DFT results

| Formula | Space group | Method | Result |
|---|---|---|---|
| Cd$_{4}$AsSe$_{2}$Cl | Pmn2$_{1}$, #31 | DFT-r2SCAN | volume of the conventional unit cell 466.4 Å³; number of atoms in the cell 16 |
| TiNbCN | R3m | DFT-PBEsol | unit cell volume (hexagonal axes) 122.5 Å³; number of atoms in the cell 12 |
| c-Si | - | DFT-PBE | unit-cell volume 163.6 Å³; number of atoms in the cell 8 |
| La$_{4}$HfZrRu$_{2}$As$_{4}$O$_{4}$ | I-42m, #121 | MACE-MPA-0 (machine-learned potential) | conventional cell volume 610.2 Å³; number of formula units Z 2 |
| Cd$_{2}$SnS$_{3}$ | Immm, #71 | PET-MAD-S 1.6 (machine-learned potential) | unit-cell volume (Z = 2) 259.3 Å³ |
| Mn$_{17}$Fe$_{12}$ | I-43m, #217 | DFT-r2SCAN | unit cell volume 761.5 Å³; number of atoms in the cell 58 |
| Ir$_{2}$Co$_{3}$ | Immm, #71 | PET-OMat-S (machine-learned potential) | unit cell volume 125.1 Å³; number of formula units Z 2 |
| MnFe2CoNi2 | P2/m | PET-OMat-S (machine-learned potential) | unit cell volume 70.01 Å³; number of formula units Z 1 |
| AcCu7W8O32 | C2 | r²SCAN+U | unit cell volume (Z = 2) 1112 Å³; volume per atom 11.58 Å³ |
| PdCo$_{2}$IrSi$_{8}$ | P2/m, #10 | DFT (LDA) | unit cell volume 163.8 Å³; number of formula units Z 1 |
| Pb4SnSSe4 | R3m | DFT (LDA) | unit cell volume (hexagonal axes) 815.4 Å³; number of formula units Z 3; volume per atom 27.18 Å³ |
| La$_{3}$Co$_{7}$Pd$_{2}$ | R-3m, #166 | DFT-r2SCAN | unit cell volume (hexagonal axes) 597.6 Å³; number of formula units Z 3 |
| Ba$_{2}$FeNbO$_{6}$ | P4/mmm, #123 | MACE-MPA-0 (machine-learned potential) | volume of the unit cell 139.8 Å³; number of atoms in the cell 10 |
| AuAgCu$_{2}$ | P4/mmm, #123 | OFR2 | volume of the unit cell (Z = 1) 56.64 Å³ |
| C$_{22}$H$_{22}$N$_{6}$O$_{4}$ | P-1, #2 | r²SCAN+rVV10 | unit cell volume 478.4 Å³; number of formula units Z 1 |
| Fe$_{5}$Pt$_{3}$ | Cmmm, #65 | DFT-PBEsol | unit cell volume (16 atoms) 207.4 Å³; volume per atom 12.96 Å³ |
| cooperite (PtS) | - | DFT-r2SCAN | unit cell volume 74.68 Å³; number of formula units Z 2 |
| zeta′-Au$_{5}$Sn | - | PET-OMat-S (machine-learned potential) | unit-cell volume (hexagonal axes, Z = 3) 340.1 Å³ |
| Ti5Ge | Cmmm | DFT-r2SCAN | conventional cell volume (Z = 2) 197.3 Å³ |
| Zn$_{5}$S$_{3}$SeTe | R3m, #160 | PET-OMat-S (machine-learned potential) | unit cell volume (hexagonal axes) 678.8 Å³; number of atoms in the cell 30 |
| V2FeGa | Ama2 | DFT-PBEsol | cell volume 194.6 Å³; number of atoms in the cell 16; volume per atom 12.16 Å³ |
| LaPtSbO6 | P312 | DFT-r2SCAN | unit cell volume 125.6 Å³; number of atoms in the cell 9; volume per atom 13.96 Å³ |
| H$_{3}$B$_{7}$O$_{9}$ | R3, #146 | DFT-PBE | unit cell volume (hexagonal axes, Z = 3) 1538 Å³ |
| Mg$_{2}$TaCu | I4/mmm, #139 | DFT-HSE06 | unit-cell volume (16 atoms) 275.7 Å³ |
| Hf$_{6}$Ga$_{2}$N | P-3m1, #164 | DFT-r2SCAN | unit cell volume 162.6 Å³; number of formula units Z 1 |
| NdSn4Sb5 | R-3m | r²SCAN+rVV10 | volume of the unit cell (hexagonal axes) 888.0 Å³; number of atoms in the cell 30 |
| RbSc(SO$_{4}$)$_{2}$ | P-3, #147 | DFT-r2SCAN | cell volume V (Z = 1) 182.4 Å³ |
| Ba$_{2}$AuP | Fm-3m, #225 | DFT-PBEsol | unit cell volume 467.4 Å³; number of atoms in the cell 16 |
| KLaNbRuO$_{6}$ | F-43m, #216 | MACE-MPA-0 (machine-learned potential) | unit cell volume 517.5 Å³; number of formula units Z 4 |
| WIrO$_{4}$ | Cmmm, #65 | DFT-PBE | unit cell volume 136.0 Å³; number of formula units Z 2 |
| KPt$_{3}$Br$_{7}$ | R3, #146 | r²SCAN+rVV10 | cell volume V (hexagonal axes) 898.9 Å³; number of atoms in the cell 33 |
| V | Pm-3n, #223 | OFR2 | volume of the conventional unit cell (8 atoms) 106.9 Å³ |